{"compound": "Gd4GeO8", "space_group": "Pnma", "system": "(110) surface, ending in Gd over O, O, O, 2 O, Gd, GdO, Ge, GdO, O, O, GdO, Ge, GdO, Gd, 2 O, O, O, O, Gd, Gd, O, O, O, 2 O and Gd, from the bulk band edges", "method": "r2SCAN", "valence band maximum below the vacuum level [eV]": 4.43}
{"compound": "In2ZnGeN4", "space_group": "Pmn21", "system": "(110)-oriented surface", "method": "r2SCAN", "valence band maximum below the vacuum level [eV]": 5.38}
{"compound": "Cu2SiSe3", "space_group": "Imm2", "system": "(100)-oriented surface, 11.7 Å thick film", "method": "r²SCAN+D3(BJ)-ATM", "valence band maximum below the vacuum level [eV]": 5.18}
{"compound": "ZnMg2K2O4", "space_group": "C2/c", "system": "(110)-oriented surface", "method": "r2SCAN", "valence band maximum below the vacuum level [eV]": 3.41}
{"compound": "CoNa4O4", "space_group": "P-1", "system": "(10-1)-oriented surface, Na-terminated, with NaO beneath, from the bulk band edges", "method": "r²SCAN+U", "valence band maximum below the vacuum level [eV]": 4.23}
{"compound": "MoCu2O4", "space_group": "I41/amd", "system": "(001)-oriented surface", "method": "r2SCAN", "valence band maximum below the vacuum level [eV]": 5.54}
{"compound": "indium(III) oxide (In2O3)", "space_group": "Pbca", "system": "(011)-oriented surface, terminated by half a layer of O, with In (out of In2O), InO (out of In2O), half a layer of O and In beneath, from the bulk band edges", "method": "HSE06", "valence band maximum below the vacuum level [eV]": 7.31, "lab value": "In2O3 (Ia-3): surface ionisation energy 8.15 eV"}
{"compound": "CuCaBaO3", "space_group": "C2/m", "system": "(001)-oriented surface, Ba-terminated, with O beneath, from the bulk band edges", "method": "HSE06", "remark": "The ionisation energy lies outside the usual range, so it may be wrong", "valence band maximum below the vacuum level [eV]": 2.23}
{"compound": "Ta3NdO9", "space_group": "P21/m", "system": "(10-2)-oriented surface", "method": "r2SCAN", "remark": "4f levels left out", "valence band maximum below the vacuum level [eV]": 6.98}
{"compound": "MnCs2Cl6", "space_group": "Fm-3m", "system": "(110)-oriented surface, 7.2 Å thick film", "method": "WC", "valence band maximum below the vacuum level [eV]": 6.47}
{"compound": "LaYO4", "space_group": "P21/m", "system": "(100)-oriented surface", "method": "r2SCAN", "valence band maximum below the vacuum level [eV]": 5.59}
{"compound": "MgBe2Se3", "space_group": "Cc", "system": "(010) surface, ending in MgBeSe over Se, from the bulk band edges", "method": "HSE06", "valence band maximum below the vacuum level [eV]": 6.32}
{"compound": "Sc2MnSe4", "space_group": "Fd-3m", "system": "(111)-oriented surface, terminated by half a layer of Sc, with Mn beneath, from the bulk band edges", "method": "r2SCAN", "valence band maximum below the vacuum level [eV]": 5.19}
{"compound": "ordered MoSe0.5S1.5", "space_group": "P-6m2", "system": "(0001)-oriented surface, S-terminated, with Mo, S and Se beneath, from the bulk band edges", "method": "HSE06", "valence band maximum below the vacuum level [eV]": 5.65}
{"compound": "InSbSnS", "space_group": "R3m", "system": "(11-20)-oriented surface, 4.8 Å thick film", "method": "HLE16", "valence band maximum below the vacuum level [eV]": 5.98}
{"compound": "W2CuDyO8", "space_group": "P-1", "system": "(100)-oriented surface, terminated by half a layer of CuO2, with O beneath, from the bulk band edges", "method": "HSE06", "remark": "4f levels left out", "valence band maximum below the vacuum level [eV]": 6.65}
{"compound": "YScO3", "space_group": "P63/mmc", "system": "(10-11) surface, ending in half a plane of Y over 2 O, from the bulk band edges", "method": "HSE06", "valence band maximum below the vacuum level [eV]": 5.51}
{"compound": "cubic sodium tetraselenophosphate", "system": "(110)-oriented surface, terminated by half a layer of Na, with Se beneath, from the bulk band edges", "method": "r2SCAN", "valence band maximum below the vacuum level [eV]": 4.30}
{"compound": "SnHgAg2Te4", "space_group": "I-42m", "system": "(001)-oriented surface", "method": "r²SCAN+rVV10", "valence band maximum below the vacuum level [eV]": 5.14}
{"compound": "C10H8N14Zn", "space_group": "P-1", "system": "(1-10)-oriented surface, N-terminated, with half a layer of H, N (out of CN), CH (out of ZnC2H2N3), N, 2 C (out of C2N), N, N (out of C2N), C, H, ZnCHN3 (out of ZnC2H2N3), H, N, C (out of CN), half a layer of H, HN4, C, C and CH beneath, from the bulk band edges", "method": "HSE06", "valence band maximum below the vacuum level [eV]": 6.05}
{"compound": "C8H12Li2N2O13", "space_group": "P21/m", "system": "(010)-oriented surface, terminated by 2 H, with C2HO2 beneath, from the bulk band edges", "method": "HSE06", "valence band maximum below the vacuum level [eV]": 9.30}
{"compound": "InSnRbCl6", "space_group": "P312", "system": "(11-20)-oriented surface, 14.1 Å thick film", "method": "optB88-vdW", "valence band maximum below the vacuum level [eV]": 6.99}
{"compound": "SnBe2SiAs4", "space_group": "I-4", "system": "(101)-oriented surface, Be-terminated, with As and Sn beneath, from the bulk band edges", "method": "r2SCAN", "valence band maximum below the vacuum level [eV]": 5.11}
{"compound": "InKTe2", "space_group": "I4/mcm", "system": "(100)-oriented surface, 4.3 Å thick film", "method": "PBEsol+D3", "valence band maximum below the vacuum level [eV]": 5.35}
{"compound": "BeCd2O3", "space_group": "Cmc21", "system": "(110)-oriented surface, CdBeO-terminated, with O beneath, from the bulk band edges", "method": "r2SCAN", "valence band maximum below the vacuum level [eV]": 5.82}
{"compound": "C10H13O11Pr", "space_group": "P-1", "system": "(111) surface, ending in H over H2O, from the bulk band edges", "method": "HSE06", "remark": "4f levels left out", "valence band maximum below the vacuum level [eV]": 7.11}
{"compound": "W2ZnLa2Ba2O12", "space_group": "R-3", "system": "(0001)-oriented surface, Ba-terminated, with 3 O beneath, from the bulk band edges", "method": "HSE06", "valence band maximum below the vacuum level [eV]": 5.37}
{"compound": "Sr2BN2I", "space_group": "P21/m", "system": "(210)-oriented surface, terminated by 2 N, with SrN2 beneath, from the bulk band edges", "method": "HSE06", "valence band maximum below the vacuum level [eV]": 4.98}
{"compound": "Sn2ZnCdAs4", "space_group": "I-4", "system": "(001)-oriented surface, terminated by half a layer of As, with ZnSn beneath, from the bulk band edges", "method": "HSE06", "valence band maximum below the vacuum level [eV]": 5.26}
{"compound": "Ba2TeI2", "space_group": "R-3m", "system": "(0001) surface", "method": "r²SCAN+rVV10", "valence band maximum below the vacuum level [eV]": 6.56}
{"compound": "lanthanum oxyiodide (LaOI)", "space_group": "P4/nmm", "system": "(001)-oriented surface, I-terminated, with La beneath, from the bulk band edges", "method": "r²SCAN+rVV10", "valence band maximum below the vacuum level [eV]": 6.78}
{"compound": "Ag2BaGeS4", "space_group": "I-42m", "system": "(001)-oriented surface, terminated by half a layer of Ag, with 2 S beneath, from the bulk band edges", "method": "r2SCAN", "valence band maximum below the vacuum level [eV]": 4.99}